DFT results

Compound; Symmetry; System; Method; Remark; Result
SrSiN2; P21/c; Sm on Sr's site; r2SCAN with HSE06 band edges; -; "zero-phonon line for hole capture in charge state 0 3.10 eV; reorganization energy for hole capture by the q = 0 defect 0.82 eV; average phonon energy for hole capture in charge state 0 58 meV; lower bound on the electron–phonon coupling strength (Huang–Rhys S) for hole capture at defect charge 0 14.2; classical activation barrier to radiationless hole capture at a centre of charge 0 1.58 eV; PL peak position for radiative hole capture by the 0 charge state 2.28 eV"
Ca2Mg2In2N (calcium magnesium indium nitride); I4_1/amd; -; r²SCAN; -; "ħω_p 3.39 eV; root-mean-square Fermi velocity 6.86 ×10⁵ m/s; electrical resistivity times electron MFP 32.3 ×10⁻¹⁶ Ω m²; ωp,min 2.35 eV; maximum plasma frequency 3.80 eV; product of resistivity and electron mean free path along the most favourable axis 27.2 ×10⁻¹⁶ Ω m²"
Sr-Mg-In-Ga compound SrMgIn2Ga2; P-3m1; -; r²SCAN; -; "elastic shear modulus 10.9 GPa; E-modulus 30.1 GPa; Poisson's ratio ν 0.38; mass per unit volume 5.46 g/cm³; bulk modulus under hydrostatic loading 40.0 GPa; universal elastic anisotropy (AU) 9.1"
amorphous 62TiO2–27GeO2–11ZrO2 (mol%); -; -; r2SCAN+rVV10; a learned potential made the glass; "average Born dynamical charge of germanium 4.17 e; average Born dynamical charge of oxygen -2.42 e; average Born dynamical charge of titanium 5.04 e; average Born dynamical charge of zirconium 5.42 e"
Mg-Zn-In compound Mg6ZnIn; P4/mmm; -; r²SCAN; -; Fermi-level density of states 0.38 per eV per atom
Lu2FeS4 (lutetium iron sulfide); Fd-3m; -; r2SCAN shifted to the HSE06 gap; -; "direct absorption coefficient at 589 nm 0.00 per μm; limiting efficiency of a 0.5-micrometre-thick solar cell based on the direct absorption spectrum 3.8 %"
Ti5Re4Hg3; P4/mmm; -; r2SCAN+rVV10; -; computed VBM–CBM gap 0.0 eV
Y2SrSi2S8; Cc; -; r²SCAN; -; "linear pressure coefficient of Eg -26.3 meV/GPa; computed V(dE_g/dV) 1.15 eV; computed V(∂Eg^dir/∂V) 0.81 eV; bulk modulus under hydrostatic loading 43.8 GPa"
Sc-Au-Zn-Ga compound Sc3Au4Zn2Ga2; P-3m1; -; r²SCAN; -; "σ_abs/V for a small spherical nanoparticle in water at λ = 400–700 nm 16 μm²/μm³; σ_abs/V for a small spherical nanoparticle in water at λ = 700–1350 nm 5.4 μm²/μm³"
NiBTe3; Pnnm; -; r2SCAN+rVV10; -; "maximum local magnetic moment 0.68 Bohr magnetons; Js 0.00 T; absolute DOS spin polarization at EF 0.00 %; magnetic energy difference ΔE = E_other − EFM (lowest-energy other order) -23 meV per magnetic atom"
CsP4N7; Pnma; -; r²SCAN; -; "density of states effective mass for electrons 1.8 m0; effective density of states in the conduction band at 300 K 6.2e+19 per cm³; energy separation to the next conduction band 0.00 eV; valence-band hole effective mass 1.8 m0; hole DOS mass mdh 4.8 m0; Nv at 300 K 2.7e+20 per cm³"
CuNi2SbO6; R3; -; r2SCAN+U; -; "ratio of bulk modulus to shear modulus 2.12; longitudinal sound velocity 6.95 km/s; transverse sound velocity 3.74 km/s; vm 4.18 km/s; Debye temperature 572 K; glass limit of κ_lat 1.7 W/m·K"